DFT results

According to r2SCAN + SOC, Ba3In2O5Te (space group P4/mmm) (remark: The undoped crystal's own electrons and holes change the coefficient by 10 μV/K or more up to 10¹⁹ per cm³ at 300 K, up to 10²⁰ at 600 K and up to 10²⁰ at 900 K, and the second set's often at heavier doping and lower temperature too. Those values, of which some even have their sign reversed, hang on the gap, and on giving electrons and holes the same relaxation time. r2SCAN usually makes a gap too narrow. HSE06 gives these bands a gap of 0.42 eV) has an a-axis electrical conductivity per relaxation time σ/τ of the undoped material at 300 K of 0.69 ×10¹⁸ per Ω m s, an a-axis electrical conductivity per relaxation time σ/τ of the undoped material at 600 K of 2.1 ×10¹⁸ per Ω m s, an a-axis electrical conductivity per relaxation time σ/τ of the undoped material at 900 K of 4.2 ×10¹⁸ per Ω m s, a σ_c/τ (undoped, 300 K) of 0.55 ×10¹⁸ per Ω m s, a σ_c/τ (undoped, 600 K) of 1.8 ×10¹⁸ per Ω m s and a σ_c/τ (undoped, 900 K) of 3.6 ×10¹⁸ per Ω m s.
At the r2SCAN + SOC level, Bi2CaO4 (space group Imma, No. 74) shows an undoped electrical conductivity over relaxation time at 900 K of 0.00099 ×10¹⁸ per Ω m s.